DFT results

## Y2Cu5Ga3 (space group Ibam, No. 72)
r2SCAN results
volume of the unit cell (40 atoms): 662.0 Å³

## Pd3Bi (space group Pmma)
r2SCAN results
conventional cell volume: 276.5 Å³
number of formula units Z: 4
volume per atom: 17.28 Å³

## xenon difluoride (space group P63/mmc, No. 194)
HSE06+D3 results
unit cell volume: 157.7 Å³
number of formula units Z: 2

## NaLiTeO3 (space group R3, No. 146)
r2SCAN+rVV10 results
unit cell volume (hexagonal axes): 326.5 Å³
number of formula units Z: 3
volume per atom: 18.14 Å³

## PaZrOs (space group I4mm, No. 107)
r2SCAN results
cell volume V: 124.0 Å³
number of formula units Z: 2

## TaWMoP3 (space group P3m1, No. 156)
PBEsol results
cell volume V (Z = 1): 87.54 Å³

## chalcostibite copper antimony disulfide
r2SCAN results
conventional cell volume: 335.8 Å³
number of atoms in the cell: 16

## Zn5CdTe6 (space group P31m, No. 157)
AM05 results
volume of the conventional unit cell: 358.9 Å³
number of formula units Z: 1

## SrGa2Sn (space group Pnma, No. 62)
r2SCAN results
cell volume V (16 atoms): 406.2 Å³

## Li2TeSeO6F2 (space group Cm)
r2SCAN+D4 results
conventional cell volume: 335.1 Å³
number of formula units Z: 2

## AuBiAs (space group P213, No. 198)
r2SCAN+rVV10 results
conventional cell volume (12 atoms): 284.3 Å³

## CuAu-ordered AlGaAs2 (space group P-4m2)
PBEsol results
conventional cell volume: 92.00 Å³
number of formula units Z: 1

## CdZnS2 (space group R3m)
PBEsol results
conventional cell volume (hexagonal axes): 263.5 Å³
number of formula units Z: 3

## In4Sn2RuSi2O9 (space group I4/mmm, No. 139)
r2SCANh results
unit cell volume: 487.1 Å³
number of atoms in the cell: 36

## BeZnGe2N4 (space group I-42m, No. 121)
r2SCAN results
volume of the unit cell: 163.1 Å³
number of atoms in the cell: 16

## Pd6AuSb (space group Fm-3m)
r2SCAN results
unit cell volume (Z = 4): 506.6 Å³